When Al<sub>5</sub>As<sub>3</sub>GaN<sub>3</sub> (P3m1) is calculated with PET-OMAD-S (machine-learned potential), the lowest optical phonon frequency at Γ (imaginary shown as negative) is 38.49 cm-1. We ran r2SCAN on Cu<sub>2</sub>PaSn (P6<sub>3</sub>/mmc) and found that its unscreened Drude plasma frequency ħω_p is 1.69 eV, its lowest of the three principal unscreened plasma energies is 1.06 eV, its lowest plasmon energy ħω_pl is 14.50 eV, its solar energy absorption of an opaque layer is 47 %, its visible light transmittance of a 10 nm film is 27 % and its spectral width of the hyperbolic regime is 0.00 eV. We ran r2SCAN on PdPt<sub>2</sub>Te<sub>4</sub> (C2/m) and found that its 5p orbital population per Te atom (occupied states) is 4.1 and its E<sub>F</sub>-referenced center of mass of the occupied Te 5p partial DOS is -4.02 eV. We ran r2SCAN+rVV10 on BaBi<sub>2</sub>Cu (P4/nmm) and found that its main component V<sub>zz</sub> of the EFG tensor at Ba is -1.27 ×10²¹ V/m², its electric field gradient asymmetry η at the barium nucleus is 0.00, its magnitude of the Ba quadrupole coupling constant is 7.23 MHz, its frequency of the uppermost Ba NQR line is 3.62 MHz, its main component V<sub>zz</sub> of the EFG tensor at Cu is -0.37 ×10²¹ V/m² and its electric field gradient asymmetry η at the copper nucleus is 0.00. When Cs3La2SmS6 (C2/m) is calculated with r2SCAN+rVV10, the density of states effective mass for electrons is 1.3 m₀, the effective DOS N<sub>c</sub> (T = 300 K) is 3.6e+19 cm^-3, the energy of the next conduction band above the lowest one is 0.43 eV, the m<sub>h</sub>* is 1.5 m₀, the valence-band density-of-states effective mass is 3.1 m₀ and the N<sub>V</sub> (300 K) is 1.4e+20 cm^-3. When Au<sub>2</sub>BaSSe<sub>3</sub>Sn (P1) is calculated with r2SCAN, the directionally averaged hole effective mass (harmonic mean) is 0.591 m₀ and the mixing enthalpy with respect to I222 BaAu<sub>2</sub>SnS<sub>4</sub> and I222 BaAu<sub>2</sub>SnSe<sub>4</sub> is 3.281 meV atom⁻¹. We ran HSE06+D3 on a sheet of Hf2ZrS4Te2 (C2/m) (2 layers) and found that its valence band maximum below the vacuum level is 5.39 eV. We ran r2SCAN on InO<sub>4</sub>Ru (P2<sub>1</sub>/c) (at 300 kelvin) and found that its κ<sub>ph</sub> is 12 W/(m K), its κ<sub>L</sub> (isotopically pure) is 12 W/(m K), its κ<sub>lat</sub> (grain size 100 nm) is 7.1 W/(m K), its lattice component of thermal diffusivity is 4.4 mm²/s, its C<sub>V</sub> is 2.69 MJ/(m³ K) and its mode-heat-capacity-weighted average anharmonic linewidth as a percentage of frequency is 1.5. When Cr<sub>8</sub>Cu<sub>3</sub>S<sub>16</sub>Sn (R3m) (at 600 kelvin) is calculated with r2SCAN (remark: metallic, and in good metals electrons carry most of the heat; the lattice part leaves out scattering by electrons, so may be too high), the single-grain lattice thermal conductivity κ<sub>l</sub> (a axis, 100 nm grain) is 3.3 W/(m K), the κ<sub>L</sub> along b in a single 100 nm grain is 3.3 W/(m K) and the grain-interior phonon thermal conductivity parallel to c at 100 nm grain size is 3.2 W/(m K). When BaH<sub>2</sub>P<sub>2</sub>O<sub>6</sub>·2H<sub>2</sub>O (C222<sub>1</sub>) is calculated with r2SCAN, the energy separation between the two highest valence bands is 0.00 eV. When RhW (Pmma) is calculated with r2SCAN, the magnetization M is 0.00 μB per atom. We ran r2SCAN on TiIr (P4/mmm) and found that its formation energy per atom is -0.95 eV/atom. When neutral Pt<sub>Ni</sub> in Ge<sub>4</sub>NiPtZr<sub>2</sub> (Pm) (calculated in a cell of 32 atoms) is calculated with PBEsol, the average outward relaxation of the first-neighbor shell around the defect is 0.101 Å and the largest displacement of a host atom is 0.134 Å. We ran PBEsol on SrAg2Al3 (P6/mmm) and found that its average volume per atom is 19.8 Å3/atom. We ran r2SCAN on perovskite YGaO3 (Pnma) and found that its bulk modulus B is 200 GPa. When Np<sub>2</sub>RbS<sub>4</sub> (P2/m) is calculated with HSE06, the calculated minimum direct energy gap is 1.03 eV. We ran r2SCAN on marcasite-type ruthenium diantimonide (Pnnm) and found that its average vibrational frequency of the ruthenium atoms is 189 cm-1 and its average vibrational frequency of the antimony atoms is 150 cm-1. We ran r2SCAN+U on Ce<sub>6</sub>O<sub>12</sub>Pa (R-3) and found that its Ce spin moment magnitude (with SOC) is 0.77 μ_B and its total spin moment (SOC included) is 4.94 μB per formula unit. We ran r2SCAN+rVV10 on Se<sub>3</sub>TaTeW (Pm) and found that its elastic modulus c<sub>11</sub> is 172 GPa, its elastic modulus c<sub>12</sub> is 37.6 GPa, its elastic modulus c<sub>13</sub> is 10.5 GPa, its elastic modulus c<sub>22</sub> is 173 GPa, its elastic modulus c<sub>23</sub> is 9.6 GPa and its elastic modulus c<sub>33</sub> is 44.8 GPa. We ran r2SCAN+U on CrO<sub>12</sub>P<sub>4</sub> (P-1) and found that its E_above_hull is 73 meV atom⁻¹ and its D<sub>calc</sub> is 2.69 g/cm3. When Ir-193 Mossbauer data on EuIrSn<sub>2</sub> (Cmcm) is calculated with r2SCAN, the Ir isomer shift relative to Ir metal is -0.18 mm/s. When neutral Te<sub>i</sub> in La<sub>5</sub>TeZn<sub>2</sub> (I4/mcm) (calculated in a cell of 32 atoms) is calculated with HISS, the average DOS within approximately ±0.4 eV of the Fermi level is 0.702 states/eV per atom. When MgMnTiS4 (Imma) (at 300 K) is calculated with r2SCAN, the median mean free path of heat-carrying phonons is 42 nm, the median group velocity v<sub>g</sub> of the heat carriers is 3.0 km s⁻¹ and the τ<sub>median</sub> of heat-conducting phonons is 12 ps. When AlAs<sub>0.875</sub>P<sub>0.125</sub>/Al<sub>0.875</sub>Ga<sub>0.125</sub>As, pseudomorphic on GaAs(001) is calculated with HSE06 with spin–orbit coupling, the conduction band offset (second layer relative to the first layer) is 0.119 eV, the valence band offset (first layer relative to the second layer) is -0.129 eV, the calculated E<sub>g</sub>(first layer) is 1.974 eV and the calculated E<sub>g</sub>(second layer) is 1.965 eV. We ran r2SCAN with HSE06 band edges on K<sub>Ba</sub> in Ag<sub>2</sub>BaMgO<sub>8</sub>V<sub>2</sub> (P-3) (Δμ from equilibrium with the host's decomposition products) (remark: further charges may be stable) and found that its formation energy at the VBM for charge state 0 is 1.03 eV and its formation energy at the VBM for charge state -1 is 1.92 eV. When Hf3Ga2 (P4/mbm) (on the lattice of Hf3Si2) is calculated with SevenNet-l3i5 (machine-learned potential), the elastic tensor component C<sub>44</sub> is 58.87 GPa, the Poisson's ratio (Hill) is 0.375, the aggregate compressional wave velocity V<sub>P</sub> is 4.319 km s⁻¹, the speed of sound (shear waves, polycrystal) is 1.931 km s⁻¹ and the Debye temperature Θ<sub>D</sub> from the average sound velocity is 246.8 K. We ran HSE06 on Ag<sub>2</sub>La<sub>4</sub>O (I4/mmm) and found that its calculated electronic band gap is 0.00 eV. We ran PBEsol on GeNb<sub>5</sub>RuSi (P-4m2) ((2+2) SL) and found that its average DOS within approximately ±0.4 eV of the Fermi level is 0.507 states/eV per atom, its Voigt–Reuss–Hill shear modulus is 109.7 GPa, its aggregate Young's modulus Y (VRH) is 280.6 GPa, its elastic tensor component C<sub>11</sub> is 376.4 GPa, its elastic tensor component C<sub>12</sub> is 124.7 GPa and its elastic tensor component C<sub>13</sub> is 121.2 GPa. We ran r2SCAN with spin–orbit coupling on F<sub>3</sub>HTl<sub>2</sub> (Immm) and found that its hole-band spin splitting is 0.00 meV, its valence-band spin-splitting coefficient α is 0.00 eV Å, its CB spin splitting is 0.00 meV and its conduction band spin splitting parameter α<sub>c</sub> is 0.00 eV Å. When ordered LaIn<sub>2.5</sub>Ga<sub>0.5</sub> (Amm2) is calculated with r2SCAN, the plasma energy is 3.60 eV, the rms electron group velocity at E<sub>F</sub> is 6.25 ×10⁵ m/s, the electrical resistivity times electron MFP is 25.6 ×10⁻¹⁶ Ω m², the minimum plasma frequency is 2.77 eV, the max. plasma freq. is 4.81 eV and the resistivity scaling figure of merit ρλ for the best axis is 15.1 ×10⁻¹⁶ Ω m². We ran r2SCAN on anti-ThCr2Si2-type BiLa<sub>2</sub>O<sub>2</sub> and found that its bulk modulus B is 64 GPa. We ran r2SCAN on Dy3AlC (Pm-3m) and found that its L* is 74, its CIE 1976 a* coordinate is 3, its color parameter b* is -7 and its C* (CIELAB color) is 7.